ZnC in P-3m1, no. 164
functional: r2SCAN+rVV10
reflectance at a wavelength of 450 nm: 40 %
reflectance at a wavelength of 550 nm: 22 %
reflectance at a wavelength of 633 nm: 49 %
reflectance at a wavelength of 650 nm: 50 %

VRu3Si in Cmcm, no. 63
functional: r2SCAN
reflectance at a wavelength of 450 nm: 61 %
reflectance at a wavelength of 550 nm: 60 %
reflectance at a wavelength of 633 nm: 60 %
reflectance at a wavelength of 650 nm: 60 %

NbBS in P-3m1, no. 164
functional: r2SCAN+rVV10
reflectance at a wavelength of 450 nm: 41 %
reflectance at a wavelength of 550 nm: 43 %
reflectance at a wavelength of 633 nm: 40 %
reflectance at a wavelength of 650 nm: 39 %

Sr3Au2Zn2P4 in P-3m1, no. 164
functional: r2SCAN
reflectance at a wavelength of 450 nm: 42 %
reflectance at a wavelength of 550 nm: 40 %
reflectance at a wavelength of 633 nm: 36 %
reflectance at a wavelength of 650 nm: 35 %

Ca2Ir3CuGe4 in P-4m2, no. 115
functional: r2SCAN
reflectance at a wavelength of 450 nm: 47 %
reflectance at a wavelength of 550 nm: 54 %
reflectance at a wavelength of 633 nm: 70 %
reflectance at a wavelength of 650 nm: 71 %

CaCu9Al4 in I4/mcm, no. 140
functional: r2SCAN
reflectance at a wavelength of 450 nm: 55 %
reflectance at a wavelength of 550 nm: 60 %
reflectance at a wavelength of 633 nm: 70 %
reflectance at a wavelength of 650 nm: 72 %

Y3SnB in Pm-3m, no. 221
functional: r2SCAN
reflectance at a wavelength of 450 nm: 40 %
reflectance at a wavelength of 550 nm: 43 %
reflectance at a wavelength of 633 nm: 47 %
reflectance at a wavelength of 650 nm: 47 %

MgHf2Ag in P4mm, no. 99
functional: r2SCAN
reflectance at a wavelength of 450 nm: 59 %
reflectance at a wavelength of 550 nm: 59 %
reflectance at a wavelength of 633 nm: 58 %
reflectance at a wavelength of 650 nm: 59 %

LaIrAl in Pnma
functional: r2SCAN
reflectance at a wavelength of 450 nm: 50 %
reflectance at a wavelength of 550 nm: 50 %
reflectance at a wavelength of 633 nm: 52 %
reflectance at a wavelength of 650 nm: 53 %

SrNi4Sb12 in Im-3
functional: r2SCAN
reflectance at a wavelength of 450 nm: 57 %
reflectance at a wavelength of 550 nm: 58 %
reflectance at a wavelength of 633 nm: 57 %
reflectance at a wavelength of 650 nm: 57 %

In3Ga2 in C2/c, no. 15
functional: r2SCAN
reflectance at a wavelength of 450 nm: 83 %
reflectance at a wavelength of 550 nm: 82 %
reflectance at a wavelength of 633 nm: 83 %
reflectance at a wavelength of 650 nm: 83 %

Ba5AcS6 in C2/m
functional: r2SCAN+rVV10
reflectance at a wavelength of 450 nm: 14 %
reflectance at a wavelength of 550 nm: 11 %
reflectance at a wavelength of 633 nm: 8 %
reflectance at a wavelength of 650 nm: 8 %

ScMgCu2 in Fm-3m, no. 225
functional: r2SCAN
reflectance at a wavelength of 450 nm: 39 %
reflectance at a wavelength of 550 nm: 40 %
reflectance at a wavelength of 633 nm: 66 %
reflectance at a wavelength of 650 nm: 70 %

Ti2CSe in R3m, no. 160
functional: r2SCAN
reflectance at a wavelength of 450 nm: 41 %
reflectance at a wavelength of 550 nm: 39 %
reflectance at a wavelength of 633 nm: 46 %
reflectance at a wavelength of 650 nm: 47 %

MgIr2Ge2 in P4/nmm, no. 129
functional: r2SCAN
reflectance at a wavelength of 450 nm: 55 %
reflectance at a wavelength of 550 nm: 53 %
reflectance at a wavelength of 633 nm: 54 %
reflectance at a wavelength of 650 nm: 55 %

Zr2PTe2 in R-3m, no. 166
functional: r2SCAN+rVV10
reflectance at a wavelength of 450 nm: 39 %
reflectance at a wavelength of 550 nm: 42 %
reflectance at a wavelength of 633 nm: 39 %
reflectance at a wavelength of 650 nm: 38 %

La2AlSi2 in P4/mbm, no. 127
functional: r2SCAN
reflectance at a wavelength of 450 nm: 53 %
reflectance at a wavelength of 550 nm: 57 %
reflectance at a wavelength of 633 nm: 55 %
reflectance at a wavelength of 650 nm: 55 %

La8PtCu2 in C2/m, no. 12
functional: r2SCAN
reflectance at a wavelength of 450 nm: 60 %
reflectance at a wavelength of 550 nm: 68 %
reflectance at a wavelength of 633 nm: 67 %
reflectance at a wavelength of 650 nm: 67 %

Ti2Co4Al3 in P-3m1, no. 164
functional: r2SCAN
reflectance at a wavelength of 450 nm: 56 %
reflectance at a wavelength of 550 nm: 54 %
reflectance at a wavelength of 633 nm: 48 %
reflectance at a wavelength of 650 nm: 47 %

YPd3Zn9 in C2/m, no. 12
functional: r2SCAN
reflectance at a wavelength of 450 nm: 52 %
reflectance at a wavelength of 550 nm: 66 %
reflectance at a wavelength of 633 nm: 73 %
reflectance at a wavelength of 650 nm: 74 %

Ca7Ni4Sn13 in P4/m, no. 83
functional: r2SCAN
reflectance at a wavelength of 450 nm: 54 %
reflectance at a wavelength of 550 nm: 54 %
reflectance at a wavelength of 633 nm: 53 %
reflectance at a wavelength of 650 nm: 53 %

Sc4Ni2Cu in R-3m, no. 166
functional: r2SCAN
reflectance at a wavelength of 450 nm: 42 %
reflectance at a wavelength of 550 nm: 38 %
reflectance at a wavelength of 633 nm: 45 %
reflectance at a wavelength of 650 nm: 45 %

Ag2SnSbSe4 in I4/mmm, no. 139
functional: r2SCAN+rVV10
reflectance at a wavelength of 450 nm: 53 %
reflectance at a wavelength of 550 nm: 56 %
reflectance at a wavelength of 633 nm: 58 %
reflectance at a wavelength of 650 nm: 59 %

Hf2FeZn in P4/mmm, no. 123
functional: r2SCAN
reflectance at a wavelength of 450 nm: 50 %
reflectance at a wavelength of 550 nm: 49 %
reflectance at a wavelength of 633 nm: 49 %
reflectance at a wavelength of 650 nm: 49 %

Ba2Bi4Sb in I4/mmm, no. 139
functional: r2SCAN+rVV10
reflectance at a wavelength of 450 nm: 58 %
reflectance at a wavelength of 550 nm: 65 %
reflectance at a wavelength of 633 nm: 78 %
reflectance at a wavelength of 650 nm: 79 %

HfPd5Al in P4/mmm, no. 123
functional: r2SCAN
reflectance at a wavelength of 450 nm: 63 %
reflectance at a wavelength of 550 nm: 58 %
reflectance at a wavelength of 633 nm: 55 %
reflectance at a wavelength of 650 nm: 54 %

MgZr2Ru5B2 in P4/mbm, no. 127
functional: r2SCAN
reflectance at a wavelength of 450 nm: 49 %
reflectance at a wavelength of 550 nm: 46 %
reflectance at a wavelength of 633 nm: 48 %
reflectance at a wavelength of 650 nm: 48 %

ScZr9In2 in P4/mmm
functional: r2SCAN
reflectance at a wavelength of 450 nm: 53 %
reflectance at a wavelength of 550 nm: 56 %
reflectance at a wavelength of 633 nm: 61 %
reflectance at a wavelength of 650 nm: 61 %

Ca7Al10 in R-3m, no. 166
functional: r2SCAN
reflectance at a wavelength of 450 nm: 54 %
reflectance at a wavelength of 550 nm: 56 %
reflectance at a wavelength of 633 nm: 56 %
reflectance at a wavelength of 650 nm: 57 %

Sr3ScZn4 in P4/mmm, no. 123
functional: r2SCAN
reflectance at a wavelength of 450 nm: 53 %
reflectance at a wavelength of 550 nm: 51 %
reflectance at a wavelength of 633 nm: 53 %
reflectance at a wavelength of 650 nm: 54 %

CaNiGeSi2 in I4mm, no. 107
functional: r2SCAN
reflectance at a wavelength of 450 nm: 57 %
reflectance at a wavelength of 550 nm: 53 %
reflectance at a wavelength of 633 nm: 51 %
reflectance at a wavelength of 650 nm: 52 %

TaNb3W4 in Pmmm, no. 47
functional: r2SCAN
reflectance at a wavelength of 450 nm: 52 %
reflectance at a wavelength of 550 nm: 51 %
reflectance at a wavelength of 633 nm: 57 %
reflectance at a wavelength of 650 nm: 60 %